Simulation summary

We ran r2SCAN+rVV10 on K₂SrBr₄ (Pbam) and found that its electron effective mass for density of states calculations is 0.39 m_e, its N_c at 300 K is 6.1e+18 cm^-3, its E_CB2 − E_CB1 is 0.65 eV, its hole effective mass is 2.8 m_e, its hole density-of-states effective mass is 2.8 m_e and its VB effective density of states at 300 K is 1.2e+20 cm^-3. We ran r²SCAN on CaCu(CO₃)₂ (P1̄) and found that its electron effective mass for density of states calculations is 18 m_e, its N_c at 300 K is 1.9e+21 cm^-3, its energy distance to the next-lowest conduction band with the same spin orientation is 3.45 eV, its energy distance to the bottom of the conduction band of opposite spin is 3.45 eV, its hole effective mass is 4.3 m_e and its hole density-of-states effective mass is 2.8 m_e. When Bi₄V₂O₁₁ (P1) is calculated with r²SCAN, the electron effective mass for density of states calculations is 7.5 m_e, the N_c at 300 K is 5.1e+20 cm^-3, the E_CB2 − E_CB1 is 0.05 eV, the hole effective mass is 5.6 m_e, the hole density-of-states effective mass is 5.6 m_e and the VB effective density of states at 300 K is 3.4e+20 cm^-3. We ran r²SCAN on Cs₂K₃PuO₆ (C2/m) and found that its electron effective mass for density of states calculations is 11 m_e, its N_c at 300 K is 9.4e+20 cm^-3, its energy distance to the next-lowest conduction band with the same spin orientation is 0.00 eV, its energy distance to the bottom of the conduction band of opposite spin is 0.17 eV, its hole effective mass is 7.0 m_e and its hole density-of-states effective mass is 9.5 m_e. When rock salt BaS (Fm3̄m) is calculated with r2SCAN+rVV10, the electron effective mass for density of states calculations is 1.1 m_e, the N_c at 300 K is 2.8e+19 cm^-3, the E_CB2 − E_CB1 is 3.77 eV, the hole effective mass is 0.88 m_e, the hole density-of-states effective mass is 3.0 m_e and the VB effective density of states at 300 K is 1.3e+20 cm^-3. We ran r2SCAN+rVV10 on La2H2I3Cl (P3m1) and found that its electron effective mass for density of states calculations is 2.0 m_e, its N_c at 300 K is 7.1e+19 cm^-3, its E_CB2 − E_CB1 is 0.14 eV, its hole effective mass is 2.3 m_e, its hole density-of-states effective mass is 5.3 m_e and its VB effective density of states at 300 K is 3.1e+20 cm^-3. We ran r2SCAN+U+rVV10 on FeNpBr6 (P-31m) and found that its electron effective mass for density of states calculations is 11 m_e, its N_c at 300 K is 9.1e+20 cm^-3, its energy distance to the next-lowest conduction band with the same spin orientation is 0.08 eV, its hole effective mass is 5.5 m_e, its hole density-of-states effective mass is 4.9 m_e and its VB effective density of states at 300 K is 2.7e+20 cm^-3. When Na₂PdH₄ (I4/mmm) is calculated with r²SCAN, the electron effective mass for density of states calculations is 0.72 m_e, the N_c at 300 K is 1.5e+19 cm^-3, the E_CB2 − E_CB1 is 3.95 eV, the hole effective mass is 2.2 m_e, the hole density-of-states effective mass is 4.7 m_e and the VB effective density of states at 300 K is 2.6e+20 cm^-3. We ran r²SCAN on Gd₂CuO₄ (Cmce) and found that its electron effective mass for density of states calculations is 3.1 m_e, its N_c at 300 K is 1.3e+20 cm^-3, its energy distance to the next-lowest conduction band with the same spin orientation is 3.59 eV, its hole effective mass is 0.60 m_e, its hole density-of-states effective mass is 2.8 m_e and its VB effective density of states at 300 K is 1.2e+20 cm^-3. We ran r²SCAN on K₂IrTe₃O₁₂ (C2/m) and found that its electron effective mass for density of states calculations is 14 m_e, its N_c at 300 K is 1.3e+21 cm^-3, its energy distance to the next-lowest conduction band with the same spin orientation is 0.66 eV, its hole effective mass is 3.1 m_e, its hole density-of-states effective mass is 4.2 m_e and its VB effective density of states at 300 K is 2.1e+20 cm^-3. We ran r2SCAN+rVV10 on Rb₂ZrAs₂S₆ (P3̄) and found that its electron effective mass for density of states calculations is 6.3 m_e, its N_c at 300 K is 4e+20 cm^-3, its E_CB2 − E_CB1 is 0.53 eV, its hole effective mass is 1.7 m_e, its hole density-of-states effective mass is 5.5 m_e and its VB effective density of states at 300 K is 3.2e+20 cm^-3. We ran r²SCAN on NaSm3GeS7 (P63) and found that its electron effective mass for density of states calculations is 1.5 m_e, its N_c at 300 K is 4.5e+19 cm^-3, its E_CB2 − E_CB1 is 0.26 eV, its hole effective mass is 1.7 m_e, its hole density-of-states effective mass is 2.3 m_e and its VB effective density of states at 300 K is 8.9e+19 cm^-3. When AgPtH₂Cl₈ (C2/m) is calculated with r2SCAN+rVV10, the electron effective mass for density of states calculations is 4.1 m_e, the N_c at 300 K is 2.1e+20 cm^-3, the energy distance to the next-lowest conduction band with the same spin orientation is 1.49 eV, the hole effective mass is 2.7 m_e, the hole density-of-states effective mass is 4.4 m_e and the VB effective density of states at 300 K is 2.3e+20 cm^-3. When C₁₁H₆AgNO₄ (P1̄) is calculated with r2SCAN+rVV10, the electron effective mass for density of states calculations is 9.9 m_e, the N_c at 300 K is 7.8e+20 cm^-3, the E_CB2 − E_CB1 is 0.00 eV, the hole effective mass is 14 m_e, the hole density-of-states effective mass is 13 m_e and the VB effective density of states at 300 K is 1.2e+21 cm^-3. When double perovskite NaNd₂IrO₆ is calculated with r²SCAN, the electron effective mass for density of states calculations is 7.2 m_e, the N_c at 300 K is 4.8e+20 cm^-3, the energy distance to the next-lowest conduction band with the same spin orientation is 0.00 eV, the hole effective mass is 10 m_e, the hole density-of-states effective mass is 7.8 m_e and the VB effective density of states at 300 K is 5.4e+20 cm^-3. We ran r2SCAN+rVV10 on K2CeSnSe4 (P2/m) and found that its electron effective mass for density of states calculations is 30 m_e, its N_c at 300 K is 4.2e+21 cm^-3, its energy distance to the next-lowest conduction band with the same spin orientation is 0.00 eV, its hole effective mass is 1.4 m_e, its hole density-of-states effective mass is 2.7 m_e and its VB effective density of states at 300 K is 1.1e+20 cm^-3. We ran r²SCAN on Li2ZnH4 (Pnma) and found that its electron effective mass for density of states calculations is 0.72 m_e, its N_c at 300 K is 1.5e+19 cm^-3, its E_CB2 − E_CB1 is 0.00 eV, its hole effective mass is 1.4 m_e, its hole density-of-states effective mass is 3.8 m_e and its VB effective density of states at 300 K is 1.9e+20 cm^-3. We ran r²SCAN on LaScO2Te (Cmcm) and found that its electron effective mass for density of states calculations is 3.3 m_e, its N_c at 300 K is 1.5e+20 cm^-3, its E_CB2 − E_CB1 is 0.19 eV, its hole effective mass is 0.53 m_e, its hole density-of-states effective mass is 2.8 m_e and its VB effective density of states at 300 K is 1.2e+20 cm^-3. We ran r²SCAN on Ba₂(PO₄)I (P2₁/c) and found that its electron effective mass for density of states calculations is 0.53 m_e, its N_c at 300 K is 9.7e+18 cm^-3, its E_CB2 − E_CB1 is 0.33 eV, its hole effective mass is 3.1 m_e, its hole density-of-states effective mass is 4.6 m_e and its VB effective density of states at 300 K is 2.5e+20 cm^-3. When K₆Br₂Cl₃F (C2/m) is calculated with r2SCAN+rVV10, the electron effective mass for density of states calculations is 0.46 m_e, the N_c at 300 K is 7.7e+18 cm^-3, the E_CB2 − E_CB1 is 1.36 eV, the hole effective mass is 3.1 m_e, the hole density-of-states effective mass is 4.0 m_e and the VB effective density of states at 300 K is 2e+20 cm^-3. We ran r²SCAN on BaLa₂Ti₃O₁₀ (Cmcm) and found that its electron effective mass for density of states calculations is 1.3 m_e, its N_c at 300 K is 3.6e+19 cm^-3, its E_CB2 − E_CB1 is 0.42 eV, its hole effective mass is 2.9 m_e, its hole density-of-states effective mass is 6.9 m_e and its VB effective density of states at 300 K is 4.6e+20 cm^-3. We ran r2SCAN+rVV10 on Tl₂AcPuS₄ (P2/m) and found that its electron effective mass for density of states calculations is 3.2 m_e, its N_c at 300 K is 1.4e+20 cm^-3, its energy distance to the next-lowest conduction band with the same spin orientation is 0.00 eV, its energy distance to the bottom of the conduction band of opposite spin is 0.92 eV, its hole effective mass is 7.7 m_e and its hole density-of-states effective mass is 2.6 m_e. When Na₂CoH₂F₈ (C2/m) is calculated with r2SCAN+U, the electron effective mass for density of states calculations is 18 m_e, the N_c at 300 K is 2e+21 cm^-3, the energy distance to the next-lowest conduction band with the same spin orientation is 0.70 eV, the energy distance to the bottom of the conduction band of opposite spin is 0.54 eV, the hole effective mass is 12 m_e and the hole density-of-states effective mass is 9.3 m_e. We ran r²SCAN on FrCaAlF₆ (Imma) and found that its electron effective mass for density of states calculations is 0.47 m_e, its N_c at 300 K is 8.1e+18 cm^-3, its E_CB2 − E_CB1 is 1.83 eV, its hole effective mass is 9.6 m_e, its hole density-of-states effective mass is 8.9 m_e and its VB effective density of states at 300 K is 6.7e+20 cm^-3.